DFT results

1. WSTe, sheet, two layers, turned 180°, S over a hollow: r2SCAN+D3(BJ) binding energy of the two layers 0.412 J/m²
2. ZrAsBr, sheet, two layers, parallel, As over Br: PET-OMat-S+D3(BJ) (machine-learned potential) binding energy of the two layers 0.274 J/m²